When NiCrSbO6 (P42nm) is calculated with r2SCAN+U shifted to the HSE06 gap, the refractive index extrapolated to infinite wavelength is 3.38, the electronic dielectric constant is 11.4, the refractive index at 589 nm is 2.97, the long-wavelength Δn is 0.406, the Δn at 589 nm is 0.821 and the optical absorption edge at 1 μm⁻¹ (direct transitions only) is 1.06 eV.
When LiFeSi2O6 (P21/c) is calculated with r2SCAN+U shifted to the HSE06 gap, the refractive index extrapolated to infinite wavelength is 1.76, the electronic dielectric constant is 3.08, the refractive index at 589 nm is 1.79, the long-wavelength Δn is 0.026, the Δn at 589 nm is 0.034 and the Abbe number is 31.
We ran r2SCAN+rVV10 shifted to the HSE06 gap on TlAg2TcCl8 (P-1) and found that its refractive index extrapolated to infinite wavelength is 2.60, its electronic dielectric constant is 6.75, its refractive index at 589 nm is 2.29, its long-wavelength Δn is 0.769, its Δn at 589 nm is 0.503 and its optical absorption edge at 1 μm⁻¹ (direct transitions only) is 1.15 eV.
When Cs3RhCl6 (C2/m) is calculated with r2SCAN+rVV10 shifted to the HSE06 gap, the refractive index extrapolated to infinite wavelength is 1.76, the electronic dielectric constant is 3.09, the refractive index at 589 nm is 1.79, the long-wavelength Δn is 0.016, the Δn at 589 nm is 0.018 and the Abbe number is 27.
We ran r2SCAN+rVV10 shifted to the HSE06 gap on Sr2Ag2USe5 (C2/m) and found that its refractive index extrapolated to infinite wavelength is 2.54, its electronic dielectric constant is 6.43, its refractive index at 589 nm is 2.95, its long-wavelength Δn is 0.088, its Δn at 589 nm is 0.536 and its optical absorption edge at 1 μm⁻¹ (direct transitions only) is 2.09 eV.
We ran r2SCAN+rVV10 shifted to the HSE06 gap on Tl3ZrSb3S8 (R-3m) and found that its refractive index extrapolated to infinite wavelength is 3.54, its electronic dielectric constant is 12.6, its refractive index at 589 nm is 4.89, its long-wavelength Δn is 0.187, its Δn at 589 nm is 1.148 and its optical absorption edge at 1 μm⁻¹ (direct transitions only) is 1.44 eV.
We ran r2SCAN+U shifted to the HSE06 gap on Fr2LiMn3F12 (R-3) and found that its refractive index extrapolated to infinite wavelength is 1.58, its electronic dielectric constant is 2.48, its refractive index at 589 nm is 1.60, its long-wavelength Δn is 0.039, its Δn at 589 nm is 0.030 and its Abbe number is 29.
We ran r2SCAN+rVV10 shifted to the HSE06 gap on Ba2AuBi (Fm-3m) and found that its refractive index extrapolated to infinite wavelength is 4.17, its electronic dielectric constant is 17.4, its refractive index at 589 nm is 3.87, its optical absorption edge at 1 μm⁻¹ (direct transitions only) is 1.15 eV, its computed E_onset − Eg is 0.41 eV and its optical absorption edge at 10 μm⁻¹ (direct transitions only) is 1.18 eV.